DFT results

Crystal  Space group  Method  Result  expt.
K2Sb2(SO4)F6  P21/c  r2SCAN  E_hull 0.0 meV atom⁻¹; cohesive energy of the solid 4.07 eV atom⁻¹; D_calc 3.62 g/cm3; DFT+SOC formation energy -2.301 eV atom⁻¹  density 3.56 g/cm³ (monoclinic, measured density)
C15H9Br3N2O2  P1, no. 1  r²SCAN+rVV10  E_hull 297 meV atom⁻¹; cohesive energy of the solid 5.14 eV atom⁻¹; D_calc 2.14 g/cm3  -
La4Mn3TiO12  P-1, no. 2  r²SCAN+U  E_hull 0.0 meV atom⁻¹; D_calc 6.36 g/cm3  -
CrSnSe3  R-3  r²SCAN+rVV10  E_hull 108 meV atom⁻¹; cohesive energy of the solid 3.60 eV atom⁻¹; D_calc 5.67 g/cm3; DFT+SOC formation energy -0.536 eV atom⁻¹  -
BaTi2F11  Ima2  r2SCAN  E_hull 84 meV atom⁻¹; cohesive energy of the solid 4.99 eV atom⁻¹; D_calc 2.99 g/cm3  -
Sr2La2CuTi3O12  P4/mmm, no. 123  r2SCAN  E_hull 37 meV atom⁻¹; cohesive energy of the solid 6.41 eV atom⁻¹; D_calc 5.60 g/cm3  -
cation-ordered wurtzite Zn3WN4  -  r2SCAN  E_hull 0.0 meV atom⁻¹; cohesive energy of the solid 4.36 eV atom⁻¹; D_calc 7.43 g/cm3; DFT+SOC formation energy -0.413 eV atom⁻¹  -
RbSrCl3  Pm-3m  r²SCAN+rVV10  E_hull 96 meV atom⁻¹; cohesive energy of the solid 3.94 eV atom⁻¹; D_calc 2.63 g/cm3  -
C11H14N2O5  P21  r²SCAN+rVV10  E_hull 192 meV atom⁻¹; cohesive energy of the solid 4.80 eV atom⁻¹; D_calc 1.50 g/cm3  -
TlPbFeF6  P3, no. 143  r²SCAN+U  E_hull 31 meV atom⁻¹; D_calc 6.79 g/cm3; DFT+SOC formation energy -2.395 eV atom⁻¹  -
manganese selenogallate  I-42m, no. 121  r2SCAN  E_hull 12 meV atom⁻¹; cohesive energy of the solid 3.49 eV atom⁻¹; D_calc 4.85 g/cm3  -
Ba3Bi2O6  I4/mmm, no. 139  r2SCAN  E_hull 42 meV atom⁻¹; cohesive energy of the solid 4.70 eV atom⁻¹; D_calc 7.23 g/cm3; DFT+SOC formation energy -2.106 eV atom⁻¹  -
Tl2HfBr4F2  C2/m  r²SCAN+rVV10  E_hull 76 meV atom⁻¹; cohesive energy of the solid 4.08 eV atom⁻¹; D_calc 6.57 g/cm3; DFT+SOC formation energy -1.917 eV atom⁻¹  -
delafossite silver aluminium oxide  R-3m, no. 166  r2SCAN  E_hull 0.0 meV atom⁻¹; cohesive energy of the solid 5.22 eV atom⁻¹; D_calc 6.29 g/cm3  -
RbLi2SnF8  P-1, no. 2  r2SCAN  E_hull 56 meV atom⁻¹; cohesive energy of the solid 3.91 eV atom⁻¹; D_calc 3.51 g/cm3; DFT+SOC formation energy -2.721 eV atom⁻¹  -
BaBe2(AsO4)2  P-3m1, no. 164  r2SCAN  E_hull 0.0 meV atom⁻¹; cohesive energy of the solid 5.20 eV atom⁻¹; D_calc 3.95 g/cm3  -
ZnFeAlO4  Imma, no. 74  r²SCAN+U  E_hull 13 meV atom⁻¹; D_calc 4.99 g/cm3  -
BaCaMoF7  P21/c, no. 14  r²SCAN+U  E_hull 24 meV atom⁻¹; D_calc 4.47 g/cm3  -
Pu2(SO4)3  C2/c  r²SCAN+U  E_hull 0.0 meV atom⁻¹; D_calc 4.09 g/cm3  -
Pb2SiO4  P-1  r2SCAN  E_hull 0.0 meV atom⁻¹; cohesive energy of the solid 5.15 eV atom⁻¹; D_calc 7.44 g/cm3; DFT+SOC formation energy -1.975 eV atom⁻¹  Pb2SiO4 (phase not stated): density 7.6 g/cm³, formation enthalpy -1309 kJ/mol, or -1.938 eV/atom (crystalline state)
Y3CuGeS7  P63, no. 173  r2SCAN  E_hull 0.0 meV atom⁻¹; cohesive energy of the solid 5.08 eV atom⁻¹; D_calc 4.24 g/cm3  density 4.314 g/cm³ (hexagonal, calculated from lattice parameters, X-ray diffraction)
yttrium francisite (YCu3O2(SeO3)2Cl)  -  r2SCAN  E_hull 0.0 meV atom⁻¹; cohesive energy of the solid 4.37 eV atom⁻¹; D_calc 4.80 g/cm3  -
K2BaBe2H8  R-3m  r2SCAN  E_hull 13 meV atom⁻¹; cohesive energy of the solid 2.74 eV atom⁻¹; D_calc 2.32 g/cm3  -
CdPt(PO4)2  C2/m, no. 12  r2SCAN  E_hull 11 meV atom⁻¹; cohesive energy of the solid 4.80 eV atom⁻¹; D_calc 5.79 g/cm3; DFT+SOC formation energy -1.789 eV atom⁻¹  -